Computed values

We ran the relaxation of a second structure type (r2SCAN) on intermetallic CePtBi in F4̄3m and found that its Eg(PbFCl-type) − Eg(original phase) at the DFT level is -0.13 eV and its volume difference of the PbFCl-type polymorph relative to the original structure is -0.30 %.